Calculated properties

Crystal; Space group; Method; Remark; Formation energy per atom [eV per atom]; experiment
SnGe3Se4; Pm; LDA; doubtful: it includes the strain energy of another functional's geometry; -0.25; -
Y4PSb3; Cmmm; PBEsol; -; -1.29; -
Nb2Fe3Co; R-3m; HSE06; doubtful; -0.02; -
tetragonal CsAuCl3 perovskite; I4/mmm; r2SCAN+rVV10; -; -1.32; -
BaCoInO4; C2/c; r2SCAN+U; -; -1.97; -
Pd4PtZn3; Pmmm; r2SCAN; -; -0.47; -
Sc3As2; P4/m; r2SCAN; -; -1.28; -
Fe2V(PO4)3; C2/c; r2SCAN+U; -; -2.29; -
Tb3Co2Ge7; Cmmm; r2SCAN; -; -0.59; -
C10H20N2O3; P1; r2SCAN+rVV10; -; -0.34; -
SnNbO4; Cm; r2SCAN; -; -2.31; -
CsBi3Se5; Pnma; r2SCAN, corrected for spin-orbit coupling; -; -0.58; -
AgSbS2; P2/c; r2SCAN; -; -0.23; AgSbS2 (phase not stated): formation enthalpy = -103 kJ/mol (298 K, EMF)
Tl2BaThSe4; P2/m; r2SCAN+rVV10; -; -1.51; -
K2TiWN4; I-4; HSE06; -; -0.83; -
SrThV2O8; I-4m2; r2SCAN; -; -3.23; -